According to r2SCAN, Y₁₀NiAl₃ [P6₃/mmc, #194] has an energy above hull of 4 meV/atom, a cohesive energy of 4.33 eV/atom, a states at Fermi level of 0.71 per eV per atom, an unenhanced Sommerfeld coefficient of 23.5 mJ/(mol K²) and a density of 4.44 g/cm³.

According to r2SCAN, a-ZrFeNi (atomic ratio Zr:Fe:Ni = 66.7:16.6:16.6) (remark: a learned potential made the glass) has a vibrational entropy at 300 K of 4.57 k_B per atom and a zero-point energy of 25.7 meV/atom.

According to r2SCAN, τ-boride Co₂₀Al₃B₆ has a vibrational entropy (50 K) of 23 J/(mol K), a vibrational entropy (100 K) of 136 J/(mol K), a vibrational entropy (200 K) of 409 J/(mol K), a vibrational entropy (298 K) of 632 J/(mol K), a vibrational entropy (600 K) of 1090 J/(mol K) and a vibrational entropy (1000 K) of 1450 J/(mol K).

At the r2SCAN+U level, SrFe₂(P₂O₇)₂ [P-1, #2] shows an isochoric heat capacity (50 K) of 50 J/(mol K), an isochoric heat capacity (100 K) of 136 J/(mol K), an isochoric heat capacity (200 K) of 262 J/(mol K), an isochoric heat capacity (298 K) of 338 J/(mol K), an isochoric heat capacity (600 K) of 449 J/(mol K) and an isochoric heat capacity (1000 K) of 494 J/(mol K).

At the PBEsol+DMFT level, V₂GaC [P6₃/mmc, #194] (-2.4% (10-10) biaxial strain) shows an electronic heat capacity coefficient γ of 6.424 mJ/(mol K²).

At the r2SCAN+rVV10 level, MnSbSe₂Br [Pnma, #62] shows an isochoric heat capacity (50 K) of 55.5 J/(mol K), an isochoric heat capacity (100 K) of 95.0 J/(mol K), an isochoric heat capacity (200 K) of 116.0 J/(mol K), an isochoric heat capacity (298 K) of 120.5 J/(mol K), an isochoric heat capacity (600 K) of 123.5 J/(mol K) and an isochoric heat capacity (1000 K) of 124.5 J/(mol K).

According to r2SCAN, YPd₂O₄ [I4₁/a, #88] has an energy above hull of 0.0 meV/atom, a cohesive energy of 5.19 eV/atom, a states at Fermi level of 0.34 per eV per atom, an unenhanced Sommerfeld coefficient of 5.67 mJ/(mol K²) and a density of 7.35 g/cm³.

At the PBEsol+DMFT level, TiVPd₂Si₄ [P4/mmm, #123] shows an electronic heat capacity coefficient γ of 16.040 mJ/(mol K²).